First-principles data

[r2SCAN+U] LiCoF4 (space group P21/c): shear modulus μ = 34.9 GPa, Young modulus = 89.6 GPa, Poisson's coefficient ν = 0.28, mass per unit volume = 3.68 g/cm³, bulk modulus (K) = 68.1 GPa, universal anisotropy factor AU = 1.6
[r2SCAN+SOC] Au2RhY (space group I4/mmm), neutral Au-on-Rh antisite defect (AuRh), 36-atom host supercell, chemical potentials taken from the elemental phases (remark: doubtful: it includes the strain energy of another functional's geometry): E_form = -0.36 eV
[r2SCAN+rVV10] I41/amd Sn(100)/C2/m Ga2O3(100) interface (remark: this method failed a lab check: work of separation): work of separation = 0.461 J m-2
[PBEsol] Ag2CuF6Ga (space group C2/m): softest optical mode frequency at q = 0 (negative if unstable) = 38.77 cm⁻¹
[r2SCAN+rVV10] Rb2CeAcS4 (space group P2/m): electron DOS effective mass = 7.7 mₑ, effective density of states for electrons at T = 300 K = 5.3e+20 cm^-3, CB1–CB2 separation within the CBM spin channel = 0.00 eV, energy of the opposite-spin conduction band minimum above the CBM = 0.14 eV, valence-band density-of-states effective mass = 16 mₑ, 300 K effective density of valence-band states NV = 1.6e+21 cm^-3
[r2SCAN] Cu3GaPt12 (space group P4/mmm): mean Bader atomic volume of platinum = 16.1 Å^3, mean Bader atomic volume of copper = 9.9 Å^3, mean Bader atomic volume of gallium = 10.0 Å^3
[r2SCAN] B2CoMo2 (space group Immm): average volume per atom = 10.1 A^3/atom
[r2SCAN] Zr5AgIn4 (space group P4/mmm): single-crystal elastic constant C11 = 160 GPa, single-crystal elastic constant C12 = 66.0 GPa, single-crystal elastic constant C13 = 80.4 GPa, single-crystal elastic constant C33 = 149 GPa, single-crystal elastic constant C44 = 78.0 GPa, single-crystal elastic constant C66 = 37.4 GPa
[r2SCAN+rVV10] Bi4InLa2 (space group P-4m2): bare conduction-electron plasma energy Ep = 4.11 eV, unscreened plasma energy (minimum over polarisation directions) = 1.28 eV, lowest plasmon frequency = 12.51 eV, solar-weighted absorptance of an optically thick sample = 46 %, visible light transmittance of a 10 nm film = 21 %, hyperbolic window width = 0.56 eV
[r2SCAN+rVV10] Br8CdKPu2 (space group P2/m): Fermi-level density of states g(EF) in the presence of SOC = 0.65 per eV per atom
[r2SCAN] ordered TiGe0.5Si1.5 (space group Pmmn): αa (300 K) = 10.3 10⁻⁶/K, thermal expansion coefficient along the b axis at 300 K = 7.6 10⁻⁶/K, linear thermal expansion coefficient along the c axis at 300 K = 11.0 10⁻⁶/K
[r2SCAN] diniobium carbide (space group Pnnm): mass per unit volume = 7.819 g/cm³, mean nearest-neighbour (NN) spacing = 2.171 Å, a = 4.939 Å, unit-cell parameter b = 5.528 Å, c = 3.078 Å, shortest Nb nearest-neighbor distance = 2.171 Å [measured: Nb2C (hexagonal): density 7.8 g/cm³ (298 K)]
[r2SCAN] F8Rb3TlZn2 (space group P-3m1): ΔE(VB1–VB2) = 1.36 eV
[r2SCAN] ScZr2C2 (space group Immm): shear modulus μ = 107 GPa, Young modulus = 257 GPa, Poisson's coefficient ν = 0.20, mass per unit volume = 5.32 g/cm³, bulk modulus (K) = 140 GPa, universal anisotropy factor AU = 0.28
[r2SCAN] Au2FeNi (space group P4mm): ρλ along the worst axis = 13.1 ×10⁻¹⁶ Ω m², charge-current spin polarization Pj = 70 %
[r2SCAN] MgHfZrZn (space group P4mm): Fermi-level density of states g(EF) in the presence of SOC = 0.80 per eV per atom, cohesive energy per atom with spin-orbit coupling (SOC) = 3.80 eV/atom
[r2SCAN] ScTiW2C3 (space group Cm) (remark: metallic, and in good metals electrons carry most of the heat): B/G ratio = 1.52, longitudinal wave velocity = 6.31 km s⁻¹, sound velocity vT (shear mode) = 3.73 km s⁻¹, average sound speed v_avg = 4.14 km s⁻¹, TD = 538 K, minimal lattice thermal conductivity (k_min) = 1.5 W/m-K
[r2SCAN+rVV10] P-6m2 WN(10-10)/Pm-3m NbO(100) interface: work of separation = 5.18 J m-2, minimum interfacial distance = 2.28 Å, contact potential difference Φ(WN) − Φ(NbO) = 1.74 eV
[PBEsol, with the gap widened to HSE06's] LiAl3SnSb2 (space group Imm2), carriers: holes: ion-clamped dielectric constant (Eg increased to the HSE06 value) = 12.6, static dielectric constant with the band gap corrected to the HSE06 value = 14.8
[r2SCAN] CaMg2Ru (space group Cmcm): reflectance (λ = 450 nm) = 60 %, reflectance (λ = 550 nm) = 60 %, reflectance (λ = 633 nm) = 56 %, reflectance (λ = 650 nm) = 56 %
[r2SCAN+rVV10 with HSE06 band edges] Fm-3m TaC(100) contact to Pnma CaSnO3(001) (remark: this method failed a lab check: a barrier's change between two metals on one substrate): Schottky barrier to the conduction band = 0.70 eV, Schottky barrier to the valence band = 3.51 eV
[r2SCAN+rVV10 with HSE06 band edges] P63mc CdSe(11-20) on I4/mmm Ba2HfS4(110): VBO (CdSe − Ba2HfS4) = 1.15 eV, CBO (CdSe − Ba2HfS4) = 0.98 eV
[PBEsol+DMFT at 600 K with a fixed double counting] kotulskite (palladium monotelluride), double counting: fixed, bands: pbesol, kelvin: 600: minimum of the magnetic-ion character at the VBM and at the CBM (DMFT, 0 if gapless or if the gap is set by a wide band) = 0.00 %
[r2SCAN] orthorhombic calcium zirconate, neutral Zr vacancy (VZr), Zr-rich: variation of the total magnetic moment = 0.0 μ_B